Simulation summary

[r2SCAN] ordered Hf0.5Zr1.5CSb (P3m1, #156): width of the hyperbolic region = 0.00 eV, interband ε2 averaged over 800–2500 nm = 29